DFT (r2SCAN) predicts that Pd3ZnSb8 in R-3, #148 has a density of electronic states at ε_F of 0.48 per eV per atom. DFT (r2SCAN) predicts that ScRhInAl4 in P4/mmm, #123 has a Sc 3d contribution to N(E_F) in states per eV per Sc atom of 0.59, a Rh 4d contribution to N(E_F) in states per eV per Rh atom of 0.26, an In 5s contribution to N(E_F) in states per eV per In atom of 0.006, an In 5p contribution to N(E_F) in states per eV per In atom of 0.17 and an Al 3p contribution to N(E_F) in states per eV per Al atom of 0.19. DFT (r2SCAN) gives YMg10Ag2 (010) in Fmmm, #69 (terminated by a half-occupied layer of Ag, with 2 Mg beneath) a surface energy per unit area of 1.0 J/m². HSE06+SOC predicts that electron transport in PbSnTe2 in R3m, #160 has a thermopower S with 1e+18 carriers/cm³ at 900 K of -56 uV/K, a thermopower S with 1e+19 carriers/cm³ at 900 K of -96 uV/K, a thermopower S with 1e+20 carriers/cm³ at 900 K of -195 uV/K and a thermopower S with 1e+21 carriers/cm³ at 900 K of -82 uV/K. DFT (r2SCAN) gives FeNi5 in Cmmm, #65 an E_f of -0.1 eV/atom. DFT (r2SCAN) predicts that C49-TiSi2 has a lowest E_f (antisite pair) of 3.93 eV. hybrid DFT (HSE06) predicts that AgAlSi3O8 in P-1, #2 has a theoretical direct band gap of 4.98 eV and a theoretical fundamental gap including spin–orbit effects of 4.80 eV. DFT (r2SCAN) gives U2Co3Si in P63/mmc, #194 an avg. Bader vol. (U) of 17.8 Å3, an avg. Bader vol. (Co) of 12.0 Å3 and an avg. Bader vol. (Si) of 12.7 Å3. hybrid DFT (HSE06) gives Y2Ag2Ga in Cmmm, #65 a Debye characteristic temperature from elastic data of 227.9 K. DFT (r2SCAN) predicts that FeIrPd in P4/nmm, #129 has a mean atomic volume of 14 A^3/atom. hybrid DFT (HSE06) gives C8H14O12Sr2 in P21/c, #14 a theoretical direct band gap of 6.63 eV and a theoretical fundamental gap including spin–orbit effects of 6.59 eV. r²SCAN with HSE06 band edges gives tantalum substituting for titanium in rhombohedral BaTiO3 (remark: further charges may be stable) an unpaired electron number in the q = +1 state of 0.00 and an unpaired electron number in the q = 0 state of 1. DFT (r2SCAN) gives YbCN2 in Pnma, #62 a nearest-neighbour C–N distance of 1.23 Å and a nearest-neighbour Yb–N distance of 2.42 Å. r²SCAN+rVV10 predicts that BaGe2S5 in Fd-3m, #227 has a mean net atomic charge of Ba from Bader analysis of 1.58 e, a mean net atomic charge of Ge from Bader analysis of 1.45 e and a mean net atomic charge of S from Bader analysis of -0.90 e. DFT (r2SCAN) predicts that Na4CdSi2Se6 in C2 has a mean atomic volume of 24 A^3/atom. r²SCAN+SOC predicts that electron transport in BaGeTeO6 in P312, #149 has a thermopower S with 1e+18 carriers/cm³ at 300 K of -405 uV/K, a thermopower S with 1e+19 carriers/cm³ at 300 K of -214 uV/K and a thermopower S with 1e+20 carriers/cm³ at 300 K of -70 uV/K. HSE06+SOC gives the GaAs/AlAs heterojunction, (110) orientation, at the in-plane lattice constant of GaAs0.375P0.625 a conduction band lineup (AlAs measured from GaAs) of -0.414 eV, a valence band lineup (GaAs measured from AlAs) of 0.576 eV, a theoretical bandgap of GaAs of 1.44 eV and a theoretical bandgap of AlAs of 1.60 eV. In the lab, the interface of GaAs with AlAs shows a conduction band offset of 0.29 eV (AlAs's edge is the higher, 300 K) and a valence band offset of 0.44 eV (in size, photoemission). r²SCAN+U gives beta-RbMnCl3·2H2O (011) (Rb-terminated, with Cl beneath, from the bulk band edges) a VBM depth below vacuum of 6.2 eV. DFT (LDA) predicts that VZn3 in Pm-3m, #221 has a density of states within about 0.2 eV of the Fermi energy of 0.450 states/eV per atom and an average Fermi velocity of 3.878 10⁵ m/s. DFT (PBEsol) gives a neutral aluminum monovacancy (site 2 of 2) in LaFeAl2O6 in R3, #146 (40-atom cell) (remark: not the ground state) a net magnetic moment of the simulation cell (spin only) of 17 μB and a largest atomic spin magnetic moment of 3.854 μB. DFT (r2SCAN) predicts that Li2PbSiSe4 in Cm, #8 has a hole effective mass along the b axis of 0.55 m_e, a hole eff. mass (11° from ab-plane normal) of 0.58 m_e and a m_h* (11° from a) of 1.1 m_e. DFT (PBEsol) predicts that ordered Cd0.25Hg0.25Zn0.5Se0.125S0.875 in Pm, #6 has a harmonic mean of the directional hole effective masses of 0.250 m_e and a formation energy referenced to the R3m phases of CdHgZn2S4 and CdHgZn2Se4 of 0.131 meV per atom. r²SCAN+rVV10 predicts that AlSn4Sb5 in R3m, #160 has a density ρ of 4.89 g cm⁻³. LC-ωPBE predicts that ordered CsNa0.5Li0.5ZnSe2 in C222, #21 has a min. optical phonon freq. at Γ (imag. as negative) of 47.37 cm⁻¹. r²SCAN with HSE06 band edges gives cerium substituting for calcium in ordered Sr0.25Ca0.75HfO3 in Pm, #6 (site 1b at 0.98 0.5 0.91) a transition level ε(+2/+1) measured from the VBM of 2.74 eV, a transition level ε(+2/+1) measured down from the CBM of 3.33 eV, a transition level ε(+1/0) measured from the VBM of 5.60 eV and a transition level ε(+1/0) measured down from the CBM of 0.47 eV. r²SCAN+U predicts that NiCo3F8 in P1, #1 has a Néel temperature of 24 K, a magnetic transition temperature from mean-field theory (MFT) of 87 K, a Weiss temperature θ_W of -87 K, a magnon band width of 21 meV, a maximum spin wave speed c_max of 5.0 km/s and a lowest magnon velocity of 0.35 km/s. DFT (r2SCAN) gives Y4AgIn3 in P4/mmm, #123 a mean net atomic charge of Y from Bader analysis of 1.47 e, a mean net atomic charge of Ag from Bader analysis of -1.55 e and a mean net atomic charge of In from Bader analysis of -1.44 e. DFT (LDA) predicts that the (0001) surface of Ni3Ge2 in R-3m (12.2 Å film) has a theoretical bandgap energy of 0.0 eV. DFT (r2SCAN) gives Ba2Zn3Ga in Cm, #8 a nearest-neighbour Zn–Ga distance of 2.49 Å, a minimum Zn–Zn interatomic distance of 2.49 Å, a nearest-neighbour Ba–Ga distance of 3.52 Å and a nearest-neighbour Ba–Zn distance of 3.53 Å. r²SCAN+rVV10 gives a-Ge21P6S8Se65 (remark: a learned potential made the glass; this method failed its lab check; its conductivities tend to be low) a k_AF (T = 600 K) of 0.136 W/(m·K). DFT (r2SCAN) gives Sc2Au4Zn5 in Fmmm, #69 a scandium electric field gradient (V_zz) of 5.68 ×10²¹ V/m², a scandium electric field gradient (EFG) asymmetry parameter of 0.05, a Sc quadrupolar coupling magnitude of 30.2 MHz and a frequency of the uppermost Sc NQR line of 6.47 MHz. r²SCAN+rVV10 predicts that amorphous Hf35Lu34Zr31 oxide (remark: a learned potential made the glass) has a harmonic phonon specific heat at 500 K of 0.355 kJ/(kg K) and a harmonic phonon specific heat at 600 K of 0.366 kJ/(kg K).